First-principles data

1. MgZnP4 (P21/c): DFT (r2SCAN) total magnetic moment per atom 0.0 μB/atom
2. Sr2Ru2Ge2N (C2/m, No. 12): DFT (r2SCAN) elastic stiffness C44 51.2 GPa, elastic stiffness C55 34.1 GPa, elastic stiffness C66 44.9 GPa, elastic stiffness C15 -3.0 GPa, elastic stiffness C25 11.3 GPa, elastic stiffness C35 -15.9 GPa
3. KNi2S2 (I4/mmm), no spin: DFT (r2SCAN) mass per unit volume 4.11 g/cc, E_coh per atom 3.92 eV/atom, density of states at the Fermi energy 1.198 per eV per atom
4. SrNiAl4 (Cmcm, No. 63): DFT (r2SCAN) zz component of the Sr electric-field-gradient tensor in its principal axis system 4.51 ×10²¹ V/m², EFG asymmetry parameter η at the Sr site 0.47, magnitude of the Sr quadrupole coupling constant 33.3 MHz, Sr NQR frequency ν_NQR (highest line) 5.45 MHz, zz component of the Ni electric-field-gradient tensor in its principal axis system -1.29 ×10²¹ V/m², EFG asymmetry parameter η at the Ni site 0.71